Rb₂ZrClI₃Br₂ (Cm) by PET-MAD-S 1.6 (machine-learned potential) (remark: doubtful: the cell and its end members may not have kept one structure) => excess enthalpy over a mechanical mixture of I4mm Rb₂ZrClBr₅ and I4mm Rb₂ZrClI₅ -8.688 meV/atom